According to PET-OMat-S (machine-learned potential), Ge substituting for Sn in L12 Pt3Sn (Pm-3m) (1 in 8) has a ΔE_sub of 0.7 eV. According to r²SCAN+DMFT at 600 K with a fixed double counting, NiAs-type TiSb (P63/mmc) (double counting: fixed, bands: r2scan, kelvin: 600) has a spectral weight on magnetic ions normalised to the total at the poorer edge of the DMFT energy gap, assigned 0 if there is no gap or a broad band sets it of 0.00 %. At the r²SCAN+rVV10 level, Cs₅PdAs₂ (P6₃/mmc, no. 194) shows an As 4p orbital occupancy per atom of 4.5 and a centre of gravity of the occupied As 4p states with respect to the Fermi energy of -1.24 eV. At the r²SCAN+D3(BJ)-ATM level, Sn₂SiGeO₈ (I4̄m2, no. 119) shows a frequency of the lowest Γ-point optical mode (negative values denote imaginary frequencies) of 116.1 1/cm, a one-third of the trace of the high-frequency dielectric tensor of 3.806 and an isotropically averaged refractive index n(λ → ∞) of 1.951. According to DFT-r2SCAN, ScPtGa (Pnma) has a bulk modulus B of 135 GPa. At the AM05+SOC level, bismuth oxytelluride (I4/mmm, no. 139) (uniaxial strain ∥ [001]: +3%, transverse dimensions constant) shows a density of states within about 0.2 eV of the Fermi energy of 0.113 states/eV per atom. According to DFT-r2SCAN, CuCo₂FeCr₈S₁₆ (R3m, no. 160) has a shear elastic modulus of 46.5 GPa, an elastic modulus (E) of 120 GPa, a negative ratio of transverse to axial strain of 0.29, a density of 3.98 g/cm^3, a bulk modulus B of 93.5 GPa and a Ranganathan–Ostoja-Starzewski anisotropy index of 0.11. At the DFT-r2SCAN level, ZrNi₂Si₂ (P4/nmm, no. 129) shows a shear elastic modulus of 76.9 GPa, an elastic modulus (E) of 203 GPa, a negative ratio of transverse to axial strain of 0.32, a density of 6.51 g/cm^3, a bulk modulus B of 187 GPa and a Ranganathan–Ostoja-Starzewski anisotropy index of 0.81.